Co2PdPtSi2 (P4mm) was studied in r²SCAN, where its cobalt electric field gradient (Vzz) equals 1.24 ×10²¹ V/m², its ηQ(Co) equals 0.38, its absolute value of the nuclear quadrupole coupling constant of cobalt equals 12.6 MHz, its position of the highest-frequency peak in the cobalt NQR spectrum equals 2.66 MHz, its palladium electric field gradient (Vzz) equals -5.00 ×10²¹ V/m² and its ηQ(Pd) equals 0.00.
Within r2SCAN with HSE06 band edges, H in an interstitial position (H_i) in O6PbTi2 (C2/m, No. 12) is found to have a transition level ε(1+/0) measured down from the CBM of 0.01 eV.
Within r²SCAN, BaN2Ta (Cmce, No. 64) is found to have an energy above the convex hull of 82 meV per atom, a cohesive energy (E_coh) of 6.14 eV atom⁻¹, a ρ of 7.65 g/cm^3 and a ΔHf (incl. SOC) of -1.246 eV atom⁻¹.
Within r2SCAN+rVV10, Cs8Au3Br4 (C2/m) is found to have an E(VB) − E(VB−1) in the spin channel of the valence-band maximum of 2.85 eV.
Within DD-RSH-CAM, N on Si's site in Ga2SiSe (I-42d) is found to have a transition level ε(1+/0) measured from the VBM of 1.36 eV, a transition level ε(1+/0) measured down from the CBM of 0.46 eV, a transition level ε(0/1−) measured from the VBM of 1.40 eV and a transition level ε(0/1−) measured down from the CBM of 0.43 eV.
Within r²SCAN, Ho3N4Y (Pm-3m, No. 221) (remark: 4f levels left out) is found to have a calculated Eg (direct) of 0.46 eV.
La6RuGe2 (P-62m) was studied in r²SCAN, where its imaginary part of the dielectric constant due to interband transitions at 3 eV equals 17 and its imaginary part of the dielectric constant due to interband transitions at 5 eV equals 6.4.
Ag2AlGaO4 (P-3m1, No. 164) was studied in r²SCAN, where its εs equals 10.3.
Within r²SCAN, CHfN2Ti6Zr2 (Cm, No. 8) is found to have a ρ of 6.233 g/cm^3, an avg. NN distance rNN of 2.122 Å, an a-axis lattice constant of 7.691 Å, a lattice parameter b of 8.562 Å, a lattice parameter c of 5.580 Å and an angle β between the conventional lattice vectors a and c of 93.84 degrees.
Within r2SCAN+rVV10, Na3HBrCl (P21/m) is found to have a Bader volume averaged over Na sites of 10.0 Å3, a Bader volume averaged over H sites of 17.8 Å3, a Bader volume averaged over Br sites of 45.4 Å3 and a Bader volume averaged over Cl sites of 36.8 Å3.
Within r2SCAN+U, a neutral O-site vacancy (V_O) in CaCo4Cu3O12 (Im-3, No. 204) (O-rich regime) is found to have an E_f (unrelaxed) of 2.51 eV.
Within a dielectric-dependent hybrid+SOC, LaGaO3/KTa0.5Nb0.5O3 on K0.5Ag0.5NbO3(001) is found to have an Ev(LaGaO3) - Ev(KTa0.5Nb0.5O3) of -0.008 eV, a calculated energy gap of LaGaO3 of 5.556 eV and a calculated energy gap of KTa0.5Nb0.5O3 of 3.329 eV.
Within r²SCAN, CsHF3 (P21/c) is found to have an electron DOS mass mde of 43 mₑ, a NC (300 K) of 7e+21 cm^-3, an energy difference between the first and second conduction bands of 0.00 eV, a hole eff. mass of 10 mₑ, a hole density-of-states effective mass of 22 mₑ and an effective density of states at the valence band edge at 300 K of 2.5e+21 cm^-3.
Within r²SCAN, LaMgNi4 (F-43m, No. 216) is found to have a C11 of 168 GPa, a C12 of 92.7 GPa and a C44 of 56.4 GPa.
N11Pr3Si6 (P4bm, No. 100) was studied in r²SCAN, where its refractive index n⊥ for polarisation normal to c equals 2.285 and its refractive index nc (E ∥ c) equals 2.210.
C2GdKO6 (C2/c, No. 15) was studied in r²SCAN, where its K a-axis RMS displacement at 298 K equals 0.124 Å, its root-mean-square displacement of potassium atoms along b at 298 K equals 0.130 Å, its √⟨u_c²⟩ of K at 298 K equals 0.154 Å, its Gd a-axis RMS displacement at 298 K equals 0.085 Å, its root-mean-square displacement of gadolinium atoms along b at 298 K equals 0.078 Å and its √⟨u_c²⟩ of Gd at 298 K equals 0.090 Å.